Computed values

orthorhombic SrPtAl intermetallic (Pnma) was studied in DFT-r2SCAN, where its electron occupation of the 5d subshell per platinum atom equals 9.3, its barycentre of the filled part of the Pt 5d band referenced to the Fermi energy equals -3.46 eV, its electron occupation of the 3p subshell per aluminum atom equals 2.3 and its barycentre of the filled part of the Al 3p band referenced to the Fermi energy equals -2.88 eV.